- zircon-type HfSiO4, V_Si⁰, under silicon-rich conditions: DFT (r2SCAN) ΔEf 13.8 eV